Q: What does r2SCAN give for CuHf (P4/nmm)?
A: The mean atoms-in-molecules (AIM) basin volume for Hf is 16.9 Å3 and the mean atoms-in-molecules (AIM) basin volume for Cu is 15.8 Å3.